Calculated properties

- Li2UI6 (P-31m): r2SCAN+rVV10 unit cell volume 324.9 Å³, number of atoms in the cell 9
- In2Ge2S7 (Fd-3m): r2SCAN unit cell volume 1803 Å³, number of formula units Z 8
- W2STe3 (P3m1): optB88-vdW unit cell volume 146.9 Å³, number of formula units Z 1, volume per atom 24.49 Å³
- Nb2Cr2CN2 (Imm2): SevenNet-0 (machine-learned potential) unit cell volume (14 atoms) 153.7 Å³
- NaYPt2As2 (P63/mmc): r2SCAN unit cell volume 252.2 Å³, number of atoms in the cell 12
- KGeVS3 (P21/m): r2SCAN unit cell volume (Z = 2) 273.8 Å³
- TiCu4ZnAl2 (I41/amd): r2SCAN unit cell volume (Z = 4) 420.5 Å³
- Li5BrCl4 (R-3m): r2SCAN unit cell volume (hexagonal axes) 524.4 Å³, number of formula units Z 3
- Ti3O (P312): r2SCAN unit cell volume 324.2 Å³, number of formula units Z 6, volume per atom 13.51 Å³
- WNbC2 (Pmm2): MACE-MPA-0 (machine-learned potential) unit cell volume (4 atoms) 43.74 Å³, volume per atom 10.94 Å³
- delta-H3AlO3: MACE-MPA-0 (machine-learned potential) unit cell volume 194.4 Å³, number of atoms in the cell 28
- V4GeSiC2 (P-6m2): r2SCAN unit cell volume 91.60 Å³, number of formula units Z 1
- MnCdAl4O8 (F-43m): HSE06 unit cell volume 570.6 Å³, number of atoms in the cell 56
- B5P3NSb (R3m): PBEsol unit cell volume (hexagonal axes) 350.0 Å³, number of formula units Z 3
- CsAgCl2 (P-3m1): PW91 unit cell volume 121.6 Å³, number of atoms in the cell 4
- Ba2GeAs2 (P21/c): r2SCAN+rVV10 unit cell volume 623.8 Å³, number of formula units Z 4
- Li4EuSb2 (R-3m): r2SCAN+rVV10 unit cell volume (hexagonal axes) 467.9 Å³, number of atoms in the cell 21
- MgGa5 (P6/mmm): r2SCAN+rVV10 unit cell volume 115.3 Å³, number of formula units Z 1
- Re2Al (I4/mmm): PET-OMAD-S (machine-learned potential) unit cell volume (6 atoms) 84.59 Å³
- Zr6CN5 (P-3m1): LDA unit cell volume (12 atoms) 141.4 Å³
- Ir3Pt2P2 (P4/nmm): r2SCAN+rVV10 unit cell volume 208.0 Å³, number of formula units Z 2
- Cs2Cu2SeS (Amm2): r2SCAN+rVV10 unit cell volume 408.8 Å³, number of atoms in the cell 12, volume per atom 34.07 Å³
- Cs2Cd3Nb2S9 (P1): r2SCAN unit cell volume 515.5 Å³, number of atoms in the cell 16
- In3AlAs4 (Pmm2): r2SCAN unit cell volume (8 atoms) 215.4 Å³